DFT results

With hybrid DFT (HSE06), we obtain for KSrInCl₆ (space group P3̄1c) a calculated bandgap energy of 5.30 eV.
With r2SCAN+D3(BJ), we obtain for the (100) surface of BaZnO2 (space group Pna21) (12.6 Å film) a surface electron affinity (EA) of 0.66 eV.
Calculations on Y₂TaIr₄Ga₃ (space group P4̄m2) with DFT (r2SCAN) yield an Y 4d partial density of states at the Fermi level per eV per Y atom of 0.67, a Ta 5d partial density of states at the Fermi level per eV per Ta atom of 0.95, an Ir 5d partial density of states at the Fermi level per eV per Ir atom of 0.37, a Ga 4s partial density of states at the Fermi level per eV per Ga atom of 0.050 and a Ga 4p partial density of states at the Fermi level per eV per Ga atom of 0.35.
Calculations on CuPt-ordered In2AsP (space group R3m) with hybrid DFT (HSE06) yield a calculated lowest direct bandgap of 0.83 eV and a bandgap calculated with spin–orbit coupling (SOC) of 0.75 eV.
Calculations on (SiO₂)₀.₇₉₅(Al₂O₃)₀.₁₆₃(P₂O₅)₀.₀₄₂ glass with DFT (r2SCAN) (remark: a learned potential made the glass) yield a total dielectric constant (electronic + ionic) of 4.318.
Calculations on Rh₂SiAs (space group Pmc2₁) with DFT (r2SCAN) yield a reflectivity for light of wavelength 450 nm of 47 %, a reflectivity for light of wavelength 550 nm of 50 %, a reflectivity for light of wavelength 633 nm of 48 % and a reflectivity for light of wavelength 650 nm of 49 %.
With DFT (r2SCAN), we obtain for the (100) B1 magnesium oxide surface a surface ionisation energy of 5.44 eV. In experiments on it, the surface ionisation energy is 6.7 eV (rock-salt, (100) face).
With r2SCAN+rVV10, we obtain for CsScCl₃ (space group P6₃/mmc) a magnetization M of 0.04 Bohr magnetons per atom.
Calculations on Fr2NaNiF6 (space group I4/mmm) with r2SCAN+U yield a magnetization M of 0.10 Bohr magnetons per atom.
With r2SCAN+U, we obtain for the (001) NiTi₂O₅ surface (space group Cmcm) (O termination above TiO, from the bulk band edges) a surface ionisation energy of 6.36 eV.
With r2SCAN+rVV10 with HSE06 band edges, we obtain for a rhombohedral CrCl₃(0001)/antifluorite Na₂O(111) stack a valence band discontinuity ΔEv (positive if higher in CrCl₃) of -2.40 eV and a conduction band discontinuity ΔEc (positive if higher in CrCl₃) of -2.08 eV.
With HSE06 + spin-orbit coupling, we obtain for n-type carriers in Ba₂Cu₂ZrS₅ (space group C2/m) a maximum PF/τ at 300 K with a Seebeck coefficient of at least 100 μV/K in magnitude of 5.7 ×10¹⁰ W/(m K² s).
With DFT (r2SCAN), we obtain for Li₄GaSbO₆ (space group C2) an electron density-of-states effective mass of 0.52 m_e, a conduction band effective density of states Nc at 300 K of 9.5e+18 cm⁻³, a spacing of the two lowest CBs of 3.07 eV, an effective hole mass of 3.3 m_e, a DOS effective mass m*_DOS (holes) of 8.6 m_e and a valence band effective density of states Nv at 300 K of 6.3e+20 cm⁻³.
Calculations on Ti₄GaAsN₂ (space group P6̄m2) with DFT (r2SCAN) yield an unscreened plasma frequency of 2.81 eV, a root-mean-square Fermi velocity of 3.01 ×10⁵ m/s, a bulk resistivity × electron mean free path of 21.2 ×10⁻¹⁶ Ω m², a lowest free-carrier plasma energy of 2.54 eV, a max. plasma freq. of 2.94 eV and a resistivity–mean free path product along the best axis of 19.0 ×10⁻¹⁶ Ω m².
With DFT (r2SCAN), we obtain for CoRh₂Se₆ (space group C2/m) (remark: metallic, and in good metals electrons carry most of the heat) a B/G of 1.74, a longitudinal wave velocity of 4.81 km s⁻¹, a transverse sound velocity of 2.74 km s⁻¹, a mean sound speed of 3.05 km s⁻¹, a Debye temperature (ΘD) of 343 K and a κL,min of 0.82 W/m·K.
Calculations on Y₄CdS₂ (space group Cmcm) with r2SCAN+rVV10 yield a magnetization M of 0.00 Bohr magnetons per atom.